DFT results

Within r²SCAN+U+rVV10, trigonal HfVBr$_6$ (#162) is found to have a √⟨u²⟩ per Cartesian component for Hf at 0 K of 0.038 angstrom, a √⟨u²⟩ per Cartesian component for V at 0 K of 0.049 angstrom and a √⟨u²⟩ per Cartesian component for Br at 0 K of 0.051 angstrom.
hexagonal Y$_3$MnGaS$_7$ (#173) was studied in r²SCAN, where its √⟨u²⟩ per Cartesian component for Y at 0 K equals 0.042 angstrom, its √⟨u²⟩ per Cartesian component for Mn at 0 K equals 0.049 angstrom, its √⟨u²⟩ per Cartesian component for Ga at 0 K equals 0.042 angstrom and its √⟨u²⟩ per Cartesian component for S at 0 K equals 0.051 angstrom.
trigonal MnCr$_2$O$_8$ (#147) was studied in r²SCAN+U+rVV10, where its √⟨u²⟩ per Cartesian component for Mn at 0 K equals 0.039 angstrom, its √⟨u²⟩ per Cartesian component for Cr at 0 K equals 0.039 angstrom and its √⟨u²⟩ per Cartesian component for O at 0 K equals 0.063 angstrom.
Sr3Al2Ge2 (Immm) was studied in r²SCAN, where its √⟨u²⟩ per Cartesian component for Sr at 0 K equals 0.045 angstrom, its √⟨u²⟩ per Cartesian component for Al at 0 K equals 0.056 angstrom and its √⟨u²⟩ per Cartesian component for Ge at 0 K equals 0.046 angstrom.
tetragonal ZnPtTeO$_6$ (#102) was studied in r²SCAN, where its √⟨u²⟩ per Cartesian component for Zn at 0 K equals 0.039 angstrom, its √⟨u²⟩ per Cartesian component for Pt at 0 K equals 0.024 angstrom, its √⟨u²⟩ per Cartesian component for Te at 0 K equals 0.027 angstrom and its √⟨u²⟩ per Cartesian component for O at 0 K equals 0.054 angstrom.
Within r²SCAN+rVV10, orthorhombic ordered Mg$_{0.25}$Cd$_{0.75}$Te (#38) is found to have a √⟨u²⟩ per Cartesian component for Mg at 0 K of 0.064 angstrom, a √⟨u²⟩ per Cartesian component for Cd at 0 K of 0.049 angstrom and a √⟨u²⟩ per Cartesian component for Te at 0 K of 0.043 angstrom.
trigonal CaTiTeO$_6$ (#163) was studied in r²SCAN, where its √⟨u²⟩ per Cartesian component for Ca at 0 K equals 0.049 angstrom, its √⟨u²⟩ per Cartesian component for Ti at 0 K equals 0.042 angstrom, its √⟨u²⟩ per Cartesian component for Te at 0 K equals 0.030 angstrom and its √⟨u²⟩ per Cartesian component for O at 0 K equals 0.055 angstrom.
monoclinic dibarium germanate (Ba$_2$GeO$_4$) (#14) was studied in r²SCAN, where its √⟨u²⟩ per Cartesian component for Ba at 0 K equals 0.039 angstrom, its √⟨u²⟩ per Cartesian component for Ge at 0 K equals 0.037 angstrom and its √⟨u²⟩ per Cartesian component for O at 0 K equals 0.067 angstrom.
CrSe2 (P63/mmc) was studied in r²SCAN+rVV10, where its √⟨u²⟩ per Cartesian component for Cr at 0 K equals 0.041 angstrom and its √⟨u²⟩ per Cartesian component for Se at 0 K equals 0.041 angstrom.
rhombohedral ordered CdTe$_{0.25}$S$_{0.75}$ (#160) was studied in r²SCAN+rVV10, where its √⟨u²⟩ per Cartesian component for Cd at 0 K equals 0.048 angstrom, its √⟨u²⟩ per Cartesian component for Te at 0 K equals 0.044 angstrom and its √⟨u²⟩ per Cartesian component for S at 0 K equals 0.054 angstrom.
marinite Li$_2$Fe(SO$_4$)$_2$ was studied in r²SCAN+U, where its √⟨u²⟩ per Cartesian component for Li at 0 K equals 0.086 angstrom, its √⟨u²⟩ per Cartesian component for Fe at 0 K equals 0.045 angstrom, its √⟨u²⟩ per Cartesian component for S at 0 K equals 0.042 angstrom and its √⟨u²⟩ per Cartesian component for O at 0 K equals 0.062 angstrom.
Within r²SCAN+rVV10, Na2TcBr6 (P21/c) is found to have a √⟨u²⟩ per Cartesian component for Na at 0 K of 0.085 angstrom, a √⟨u²⟩ per Cartesian component for Tc at 0 K of 0.041 angstrom and a √⟨u²⟩ per Cartesian component for Br at 0 K of 0.052 angstrom.
Within r²SCAN, rhombohedral Ca$_3$RuO$_6$ (#148) is found to have a √⟨u²⟩ per Cartesian component for Ca at 0 K of 0.047 angstrom, a √⟨u²⟩ per Cartesian component for Ru at 0 K of 0.032 angstrom and a √⟨u²⟩ per Cartesian component for O at 0 K of 0.058 angstrom.
Within r²SCAN, tetragonal SrAgF$_4$ (#140) is found to have a √⟨u²⟩ per Cartesian component for Ag at 0 K of 0.040 angstrom, a √⟨u²⟩ per Cartesian component for Sr at 0 K of 0.041 angstrom and a √⟨u²⟩ per Cartesian component for F at 0 K of 0.068 angstrom.
Ca3ScRhO6 (R-3c) was studied in r²SCAN, where its √⟨u²⟩ per Cartesian component for Ca at 0 K equals 0.047 angstrom, its √⟨u²⟩ per Cartesian component for Sc at 0 K equals 0.039 angstrom, its √⟨u²⟩ per Cartesian component for Rh at 0 K equals 0.029 angstrom and its √⟨u²⟩ per Cartesian component for O at 0 K equals 0.057 angstrom.
Cs2Pd3S4 (Fmmm) was studied in r²SCAN+rVV10, where its √⟨u²⟩ per Cartesian component for Cs at 0 K equals 0.048 angstrom, its √⟨u²⟩ per Cartesian component for Pd at 0 K equals 0.040 angstrom and its √⟨u²⟩ per Cartesian component for S at 0 K equals 0.053 angstrom.
Within r²SCAN+rVV10, monoclinic Al$_4$(P$_2$S$_6$)$_3$ (#5) is found to have a √⟨u²⟩ per Cartesian component for Al at 0 K of 0.055 angstrom, a √⟨u²⟩ per Cartesian component for P at 0 K of 0.046 angstrom and a √⟨u²⟩ per Cartesian component for S at 0 K of 0.053 angstrom.
orthorhombic BaAuSF (#67) was studied in r²SCAN, where its √⟨u²⟩ per Cartesian component for Ba at 0 K equals 0.039 angstrom, its √⟨u²⟩ per Cartesian component for Au at 0 K equals 0.040 angstrom, its √⟨u²⟩ per Cartesian component for S at 0 K equals 0.055 angstrom and its √⟨u²⟩ per Cartesian component for F at 0 K equals 0.066 angstrom.
Within r²SCAN, KNaLaTaO5 (P4/nmm) is found to have a √⟨u²⟩ per Cartesian component for K at 0 K of 0.070 angstrom, a √⟨u²⟩ per Cartesian component for Na at 0 K of 0.059 angstrom, a √⟨u²⟩ per Cartesian component for La at 0 K of 0.033 angstrom, a √⟨u²⟩ per Cartesian component for Ta at 0 K of 0.029 angstrom and a √⟨u²⟩ per Cartesian component for O at 0 K of 0.060 angstrom.
Within r²SCAN+U, MgFeScO4 (Imma) is found to have a √⟨u²⟩ per Cartesian component for Mg at 0 K of 0.049 angstrom, a √⟨u²⟩ per Cartesian component for Fe at 0 K of 0.038 angstrom, a √⟨u²⟩ per Cartesian component for Sc at 0 K of 0.040 angstrom and a √⟨u²⟩ per Cartesian component for O at 0 K of 0.053 angstrom.
Within r²SCAN+U, tetragonal iron(II) orthogermanate (Fe$_2$GeO$_4$) (#88) is found to have a √⟨u²⟩ per Cartesian component for Fe at 0 K of 0.041 angstrom, a √⟨u²⟩ per Cartesian component for Ge at 0 K of 0.034 angstrom and a √⟨u²⟩ per Cartesian component for O at 0 K of 0.054 angstrom.
Within r²SCAN, RbPd2O3 (R-3m) is found to have a √⟨u²⟩ per Cartesian component for Rb at 0 K of 0.050 angstrom, a √⟨u²⟩ per Cartesian component for Pd at 0 K of 0.034 angstrom and a √⟨u²⟩ per Cartesian component for O at 0 K of 0.053 angstrom.
Within r²SCAN+U, cubic Co$_4$B$_6$O$_{13}$ (#217) is found to have a √⟨u²⟩ per Cartesian component for Co at 0 K of 0.039 angstrom, a √⟨u²⟩ per Cartesian component for B at 0 K of 0.048 angstrom and a √⟨u²⟩ per Cartesian component for O at 0 K of 0.049 angstrom.
rhombohedral MgSc$_2$SnO$_6$ (#146) was studied in r²SCAN, where its √⟨u²⟩ per Cartesian component for Mg at 0 K equals 0.050 angstrom, its √⟨u²⟩ per Cartesian component for Sc at 0 K equals 0.040 angstrom, its √⟨u²⟩ per Cartesian component for Sn at 0 K equals 0.030 angstrom and its √⟨u²⟩ per Cartesian component for O at 0 K equals 0.053 angstrom.